Y₂GaIrW₂O₁₂ [P2₁] by DFT (r2SCAN) => average volume per atom 11.6 A^3/atom
La3As2Te [Immm] by r2SCAN+rVV10 => average volume per atom 30.8 A^3/atom